DFT results

| compound | space group | case | method | remark | result |
|---|---|---|---|---|---|
| Al2Ba3Te6 | C2/c | - | r2SCAN+rVV10 | - | energy above the convex hull 28 meV/atom; crystal binding energy relative to isolated atoms 4.07 eV/atom; theoretical density 5.04 g cm⁻³; formation energy with SOC -1.407 eV/atom |
| TiN(001) on a ZnGa2O4(001) substrate | - | - | r2SCAN+rVV10 | this method failed its lab check | work of separation W_sep 2.30 J/m2; interfacial work of adhesion (bounded above by 2γ of the metal) 2.30 J/m2; contact angle θ 73 deg |
| Ca5Si2O11C | P21/c | Li_{Ca}, site 4e at 0.33 0.01 0.13, in the growth that favours it most | r2SCAN with HSE06 band edges | further charges may be stable | ΔHf (EF = E_VBM + Eg/2) -0.36 eV |
| ZnVMg14 | P-6m2 | - | DFT-r2SCAN | - | NN Mg–Mg separation 3.05 Å; nearest-neighbour bond length d(Mg–Zn) 3.05 Å; nearest-neighbour bond length d(Mg–V) 3.07 Å |
| AlZnON | Pca21 | holes | r2SCAN with spin–orbit coupling | - | (S²σ/τ)_max at room temperature subject to abs(S) ≥ 100 μV/K 9.3 ×10¹⁰ W/(m K² s) |
| Cu2Co5 | Immm | - | PBEsol+DMFT | - | largest persistent d-electron local moment in the paramagnet 1.000 Bohr magnetons; largest instantaneous d-shell magnetic moment 1.661 Bohr magnetons; quasiparticle mass enhancement 2.704 |
| BiAg2Ca8 | C2/m | - | DFT-r2SCAN | - | L* (CIELAB colour) 79; CIELAB a* 5; b* 8; CIELAB chroma C* 10 |
| melt-quenched amorphous La0.1818Hf0.1818O0.6364 | - | In_{Hf}, mean over sites | DFT-HSE06 | this method missed its lab check; a learned potential made the glass | vertical CTL (0 → -1) vs. VBM 2.40 eV; unrelaxed charge transition level, energy below E_CBM, 0 → -1 in the 0 geometry 2.95 eV; vertical CTL (-2 → -1) vs. VBM 2.60 eV; unrelaxed charge transition level, energy below E_CBM, -2 → -1 in the -2 geometry 2.76 eV; vertical CTL (-2 → -3) vs. VBM 4.95 eV; unrelaxed charge transition level, energy below E_CBM, -2 → -3 in the -2 geometry 0.41 eV |
| Cu2PbO2 | C2/c | - | DFT-r2SCAN | - | average Bader volume of Pb 21.9 Å3; average Bader volume of Cu 14.7 Å3; average Bader volume of O 11.9 Å3 |
| K3AsSe2S2 | Pnma | - | DFT-HSE06 | - | calculated energy gap 2.70 eV |
| SnLaPb2TlSe4S | P63mc | - | DFT-r2SCAN | - | net magnetic moment μ 0.00 μB per atom |
| La3Ni4Si2 | C2/m | - | DFT-r2SCAN | - | reflectance at 450 nm 50 %; reflectance at 550 nm 50 %; reflectance at 633 nm 53 %; reflectance at 650 nm 54 % |
| CuAg2NaTe2 | C2/m | - | DFT-r2SCAN | - | heat of formation -0.33 eV/atom |
| InPt6Hf | P4/mmm | - | DFT-r2SCAN | - | Hf 5d partial density of states at the Fermi level per eV per Hf atom 0.16; Pt 5d partial density of states at the Fermi level per eV per Pt atom 0.56; In 5s partial density of states at the Fermi level per eV per In atom 0.043; In 5p partial density of states at the Fermi level per eV per In atom 0.12 |
| Ta6Mg3O11 | P-3m1 | - | DFT-r2SCAN | - | slope of ω(P) for the highest-energy phonon 4.3 cm-1/GPa; Grüneisen parameter of the highest-frequency mode 1.27; minimum mode Grüneisen parameter for frequencies at or above 50 cm-1 -0.61; bulk modulus of elasticity 204 GPa |
| Sn3Pd4MgSr2 | P-4m2 | - | DFT-r2SCAN | - | 4d-projected electron count per Pd site in the occupied bands 9.5; palladium 4d band centre (filled states only, Fermi level at zero) -3.20 eV; 5s-projected electron count per Sn site in the occupied bands 1.5; tin 5s band centre (filled states only, Fermi level at zero) -7.57 eV; 5p-projected electron count per Sn site in the occupied bands 3.1; tin 5p band centre (filled states only, Fermi level at zero) -2.64 eV |
| Ag14MgGe | Amm2 | - | DFT-r2SCAN | - | magnitude of CQ(Ge) 23.9 MHz; highest ν_NQR(Ge) 3.97 MHz |
| NbSeBr3 | P2/c | - | r2SCAN with spin–orbit coupling | The undoped crystal's own electrons and holes change the coefficient by 10 μV/K or more up to 10¹⁹ per cm³ at 900 K, and the second set's often at heavier doping and lower temperature too. Those values hang on the gap, and on giving electrons and holes the same relaxation time. r2SCAN usually makes a gap too narrow. HSE06 gives these bands a gap of 1.68 eV | intrinsic S at 600 K -173 μV K⁻¹; intrinsic S at 900 K -152 μV K⁻¹ |
| Zn(OH)F | Pnma | at 300 K | DFT-r2SCAN | - | lattice thermal conductivity (kL) 4.1 W m-1 K-1; isotope-pure lattice thermal conductivity (LTC) 4.1 W m-1 K-1; κL at 100 nm grain size 3.2 W m-1 K-1; thermal diffusivity of the lattice 1.3 mm²/s; isochoric volumetric heat capacity 3.11 MJ/(m³ K) |
| Rb3I2Br | Immm | - | r2SCAN with spin–orbit coupling | - | spin-splitting energy ΔE (VB) 0.00 meV; α (VB spin splitting) 0.00 eV Å; conduction-band spin splitting 0.00 meV; conduction band spin splitting parameter αc 0.00 eV Å |
| Co2PdPt2 | C2/m | - | DFT-r2SCAN | - | elastic stiffness C46 8.0 GPa |
| DyRbO2 | R-3m | Rb_{i} | DD-RSH-CAM | further charges may be stable; 4f levels left out | (+/0) thermodynamic transition level above the valence band edge 6.23 eV; donor ionization energy (+/0) 0.47 eV |
| ReOBr4 | I4/m | - | r2SCAN+rVV10 | - | abs(m_spin) on Re (SOC) 0.35 Bohr magnetons; total spin magnetization with SOC 0.94 μB per formula unit |
| MgPd6Ga | P4/mmm | - | MN12-SX | - | calculated energy gap 0.00 eV |